DFT results

According to DFT-r2SCAN, tetragonal AuPd7Se2 (space group I4/mmm) has an imaginary part of the interband dielectric function at 0.5 eV of 75, an imaginary part of the interband dielectric function at 0.75 eV of 49, an imaginary part of the interband dielectric function at 1 eV of 28, an imaginary part of the interband dielectric function at 1.25 eV of 27, an imaginary part of the interband dielectric function at 1.5 eV of 23 and an imaginary part of the interband dielectric function at 2 eV of 21. According to r²SCAN+rVV10, Cs2TeSe4 (space group C2/m) has an effective mass of electrons of 0.55 mₑ. According to DFT-r2SCAN, the (100) orthorhombic MnHoSi surface (space group Pnma) (outermost layer Si, subsurface Mn) has a γ_surf of 1.76 J/m^2. According to r²SCAN+rVV10, orthorhombic CdHF (space group Fmmm) has an electron effective mass me* along the c direction of 0.087 mₑ, an electron m* (∥ b) of 0.50 mₑ and an electron effective mass along a of 0.51 mₑ. According to DFT-r2SCAN, rhombohedral RhTa2C (space group R-3m) has a n(Ta 5d) per atom summed over filled states of 3.8, an occupied Ta 5d band centre relative to EF of -3.74 eV, a n(Rh 4d) per atom summed over filled states of 8.3, an occupied Rh 4d band centre relative to EF of -2.86 eV, a n(C 2p) per atom summed over filled states of 3.3 and an occupied C 2p band centre relative to EF of -5.30 eV. According to r²SCAN+rVV10, orthorhombic AuCa3Sb2 (space group Pnma) has a magnetization of 0.061 T and a spin polarisation at the Fermi level of 12 %. According to DFT-r2SCAN, tetragonal In8RhU2 (space group P4/mmm) has a N(EF) with SOC of 0.39 per eV per atom. According to PET-OMat-S (machine-learned potential), BaCu2InS4 (space group I222) has a lowest zone-center optical phonon frequency (negative if imaginary) of 37.55 cm⁻¹.